DFT results

We ran PBEsol on tetragonal HfCuSiP (space group P4/nmm) and found that its bulk resistivity at room temperature is 14.6 micro-ohm cm.
When SrPd2Ga (space group R-3m) is calculated with PBEsol, the bulk resistivity at room temperature is 11.9 micro-ohm cm.
We ran PBEsol on Zr6InZn (space group Pm-3) and found that its bulk resistivity at room temperature is 28.6 micro-ohm cm.
We ran r2SCAN on CaPt3P (space group P4/nmm) and found that its bulk resistivity at room temperature is 73.0 micro-ohm cm.
When tetragonal LiSmBi₂ intermetallic (space group P4/nmm) is calculated with r2SCAN, the bulk resistivity at room temperature is 31.9 micro-ohm cm.
When trigonal zirconium gallium carbide Zr₁₀Ga₆C (space group P-31m) is calculated with r2SCAN, the bulk resistivity at room temperature is 140.0 micro-ohm cm.
When orthorhombic Zr₃Nb₃Ir₂ intermetallic (space group Pmm2) is calculated with PBEsol, the bulk resistivity at room temperature is 36.8 micro-ohm cm.
We ran PBEsol on tetragonal Ti₆IrPd intermetallic (space group I4/mmm) and found that its bulk resistivity at room temperature is 68.8 micro-ohm cm.
When tetragonal lanthanum iridium phosphide LaIrP (space group I4₁md) is calculated with PBEsol with spin–orbit coupling, the bulk resistivity at room temperature is 130.0 micro-ohm cm.
When cubic molybdenum silicide MoSi (space group P2₁3) is calculated with PBEsol, the bulk resistivity at room temperature is 76.8 micro-ohm cm.
We ran PBEsol on trigonal lanthanum indium germanide La₃In₂Ge (space group P-3m1) and found that its bulk resistivity at room temperature is 67.2 micro-ohm cm.
When hexagonal Sr₂AuGa₃ intermetallic (space group P-6m2) is calculated with PBEsol, the bulk resistivity at room temperature is 38.4 micro-ohm cm.